Computed values

compound  symmetry  theory  CIELAB lightness  colour parameter a*  yellowness (b*)  colour coordinate C* (CIELAB)
SrSnGe (strontium tin germanide)  #194  r²SCAN  74  2  -3  4